First-principles data

ordered Ta2.5Nb2.5Ir (space group C2/m) by r²SCAN => reflectance (450 nm) 58 %, reflectance (550 nm) 61 %, reflectance (633 nm) 65 %, reflectance (650 nm) 65 %
TiAgIn2 (space group P4/mmm) by r²SCAN => reflectance (450 nm) 52 %, reflectance (550 nm) 51 %, reflectance (633 nm) 50 %, reflectance (650 nm) 50 %
Ba2ScTeO6 (space group Fm-3m) by r²SCAN => reflectance (450 nm) 14 %, reflectance (550 nm) 11 %, reflectance (633 nm) 9 %, reflectance (650 nm) 9 %
MgNiCuGa (space group F-43m) by r²SCAN => reflectance (450 nm) 56 %, reflectance (550 nm) 34 %, reflectance (633 nm) 41 %, reflectance (650 nm) 45 %
YAg5Zn7 (space group Imm2) by r²SCAN => reflectance (450 nm) 55 %, reflectance (550 nm) 72 %, reflectance (633 nm) 80 %, reflectance (650 nm) 81 %
Cu5AuZn2 (space group Pbam) by r²SCAN => reflectance (450 nm) 48 %, reflectance (550 nm) 69 %, reflectance (633 nm) 84 %, reflectance (650 nm) 87 %
EuPdCuP2 (space group I-4m2) by r²SCAN => reflectance (450 nm) 39 %, reflectance (550 nm) 41 %, reflectance (633 nm) 43 %, reflectance (650 nm) 44 %
AgAuF2 (space group R-3m) by r²SCAN => reflectance (450 nm) 26 %, reflectance (550 nm) 21 %, reflectance (633 nm) 19 %, reflectance (650 nm) 19 %